Calculated properties

huntite CaMg3(CO3)4, magnesium antisite on the calcium site, at the chemical potential limit most favorable to the defect by r²SCAN with HSE06 band edges (remark: further charges may be stable) -> formation energy with Fermi level at valence band top (charge 0) 0.74 eV
trigonal copper scandium sulfide (CuScS2) [P3m1, trigonal], chlorine dopant on a sulfur site, 1a (0, 0, 0.62), allowed μi giving the lowest defect ΔHf by r²SCAN with HSE06 band edges -> formation energy with Fermi level at valence band top (charge +1) -0.19 eV, formation energy with Fermi level at valence band top (charge 0) 1.67 eV
M-type LuTaO4 [C2/c], Lu on Ta's site, in the growth that favours it most by r²SCAN with HSE06 band edges (remark: further charges may be stable) -> formation energy with Fermi level at valence band top (charge 0) 4.12 eV, formation energy with Fermi level at valence band top (charge -1) 4.39 eV, formation energy with Fermi level at valence band top (charge -2) 5.97 eV
cubic ordered Hg0.25Cd0.75Se [P-43m, cubic], indium dopant on a cadmium site, at the chemical potential limit most favorable to the defect by r²SCAN+rVV10 with HSE06 band edges -> formation energy with Fermi level at valence band top (charge +1) -0.97 eV, formation energy with Fermi level at valence band top (charge 0) 0.09 eV
tetragonal zinc tin antimonide (ZnSnSb2) [I-42d, tetragonal], vanadium dopant on a tin site, at the chemical potential limit most favorable to the defect by r²SCAN+rVV10 with HSE06 band edges (remark: further charges may be stable) -> formation energy with Fermi level at valence band top (charge -1) 1.50 eV, formation energy with Fermi level at valence band top (charge -2) 2.35 eV
orthorhombic CaSiN2, interstitial hydrogen atom, at the chemical potential limit most favorable to the defect by r²SCAN with HSE06 band edges -> formation energy with Fermi level at valence band top (charge +1) -0.79 eV, formation energy with Fermi level at valence band top (charge -1) 4.80 eV
trigonal barium cadmium tantalum oxide (Ba3CdTa2O9) [P-3m1, trigonal], titanium dopant on a tantalum site, at the chemical potential limit most favorable to the defect by r²SCAN with HSE06 band edges -> formation energy with Fermi level at valence band top (charge +1) -0.28 eV, formation energy with Fermi level at valence band top (charge 0) 1.09 eV, formation energy with Fermi level at valence band top (charge -1) 2.09 eV
monoclinic zinc gold fluoride (ZnAu2F8) [P21/c, monoclinic], zinc vacancy, at the chemical potential limit most favorable to the defect by r²SCAN with HSE06 band edges (remark: further charges may be stable) -> formation energy with Fermi level at valence band top (charge -1) 3.70 eV, formation energy with Fermi level at valence band top (charge -2) 6.20 eV